crystal & symmetry & system & functional & lowest optical phonon at the zone centre (negative if imaginary) [cm⁻¹] \\
\hline
TiVMoPt & F-43m & - & SG4 & 162.1 \\
V-Cu compound V3Cu & Cmmm & at a pressure of 5 GPa & DFT (PBEsol) & 98.57 \\